Computed values

orthorhombic TiTaNbMo (Imm2, no. 44) | DFT (r2SCAN) | formation energy -0.1 eV atom⁻¹
hexagonal ordered WSe0.5S1.5 (P-6m2, no. 187) | r2SCAN+rVV10 | vibrational free energy F_vib at T = 50 K 48 meV atom⁻¹ | vibrational free energy F_vib at T = 100 K 46 meV atom⁻¹ | vibrational free energy F_vib at T = 200 K 34 meV atom⁻¹ | vibrational free energy F_vib at T = 298 K 13 meV atom⁻¹ | vibrational free energy F_vib at T = 600 K -90 meV atom⁻¹ | vibrational free energy F_vib at T = 1000 K -286 meV atom⁻¹
monoclinic C5H3CuIN3S (P21/c, no. 14) | r2SCAN+rVV10 | per-atom electron population of the occupied H(1s) states 0.6 | occupied H 1s band center relative to the valence band maximum -7.41 eV | per-atom electron population of the occupied S(3p) states 4.3 | occupied S 3p band center relative to the valence band maximum -4.06 eV | per-atom electron population of the occupied I(5p) states 4.8 | occupied I 5p band center relative to the valence band maximum -2.85 eV
tetragonal ZrGaAl2 (I4/mmm, no. 139) | DFT (r2SCAN) | shear modulus G 87.3 GPa | E 208 GPa | Poisson ratio 0.19 | ρ 5.11 g/cc | K 110 GPa | universal anisotropy index A^U 0.71
Ta0.5V0.5 (Im-3m, no. 229), random alloy | DFT (r2SCAN) | enthalpy of mixing 60.4 meV atom⁻¹ | alloy interaction parameter 0.242 eV per shared site | ρ 12.2 g/cc | relative excess volume V^E/V_Vegard 1.6 %
tetragonal Dy5Ga3 (I4/mcm, no. 140) | DFT (r2SCAN) (remark: 4f moments left out) | logarithmic derivative of the magnetic moment with respect to volume 2.98 | K 61.3 GPa
SrNi3(CO3)4 (R32) | r2SCAN+U | effective DOS Nv (T = 300 K) 8.1e+19 per cm³ | ΔE to next VB (same spin) 0.11 eV | separation of the valence-band edges of the two spin channels 0.21 eV
tetragonal HfNbRuZn (I4/mmm, no. 139) | DFT-PBEsol | density of states N(E) averaged over approximately EF ± 0.4 eV 0.782 states/eV per atom | isotropic shear modulus μ (Hill approximation) 49.72 GPa | E_Hill 136.0 GPa | maximum zone-centre vibrational frequency of the computational cell 216.8 cm⁻¹ | ΔH_mix relative to Hf2RuZn (P4/mmm) and Nb2RuZn (P4/mmm) 49.18 meV atom⁻¹ | Hill-averaged Poisson ratio 0.368
a-SnZnGaOx (Sn:Zn:Ga = 38:33:29) | r2SCAN with HSE06's shift (remark: a learned potential made the glass) | n(633 nm) 2.020
ZrPd3In2 (P4/mmm) | DFT (r2SCAN) | unscreened Drude plasma energy 4.66 eV | smallest eigenvalue of the unscreened plasma frequency tensor 2.72 eV | lowest plasmon energy ħω_pl 12.21 eV | −Re(ε)/Im(ε) at a wavelength of 633 nm 0.72 | solar absorptivity of the opaque material 41 % | visible light transmittance of a 10 nm film 37 %
MnSi3 gate electrode on HfO2 | r2SCAN with HSE06 band edges (remark: a learned potential made the glass; doubtful) | ΦBp 4.015 eV
tetragonal Sr8CoIrAu2 (I4/mmm, no. 139) | DFT (r2SCAN) (remark: doubtful: the cell isn't fully relaxed) | density of states N(E) averaged over approximately EF ± 0.4 eV 0.712 states/eV per atom | spin polarization near the Fermi level -27.46 % | maximum zone-centre vibrational frequency of the computational cell 150.8 cm⁻¹ | maximum local spin moment 1.764 μB | ΔH_mix relative to Sr4IrAu (P4/mmm) and Sr4CoAu (P4/mmm) 24.24 meV atom⁻¹
GaSb(110)–Ni3Sn4 interface | r2SCAN with HSE06 band edges (remark: this method failed its lab check) | ΦBn 0.37 eV | ΦBp 0.17 eV
Fm-3m HfC(100) on P63/mmc Ta4AlC3(0001) | r2SCAN+rVV10 | work of separation W_sep 3.47 J m-2 | shortest distance across the interface 2.33 Å | work function difference (film minus the substrate) -0.770 eV
Ag5BiSe4 (Immm) | r2SCAN + SOC (remark: The undoped crystal's own electrons and holes change the coefficient by 10 μV/K or more up to 10¹⁹ per cm³ at 300 K, up to 10²⁰ at 600 K and up to 10²⁰ at 900 K, and the second set's often at heavier doping and lower temperature too. Those values, of which some even have their sign reversed, hang on the gap, and on giving electrons and holes the same relaxation time. r2SCAN usually makes a gap too narrow. HSE06 gives these bands a gap of 0.43 eV) | undoped electrical conductivity over relaxation time along the a axis at 300 K 2.1 ×10¹⁸ per Ω m s | undoped electrical conductivity over relaxation time along the a axis at 600 K 10 ×10¹⁸ per Ω m s | undoped electrical conductivity over relaxation time along the a axis at 900 K 21 ×10¹⁸ per Ω m s | undoped electrical conductivity over relaxation time along the b axis at 300 K 0.77 ×10¹⁸ per Ω m s | undoped electrical conductivity over relaxation time along the b axis at 600 K 4.2 ×10¹⁸ per Ω m s | undoped electrical conductivity over relaxation time along the b axis at 900 K 9.8 ×10¹⁸ per Ω m s
YP(100)/Nb(110) | r2SCAN+rVV10 | work of separation W_sep 2.57 J m-2 | shortest distance across the interface 2.54 Å | work function difference (film minus the substrate) -0.68 eV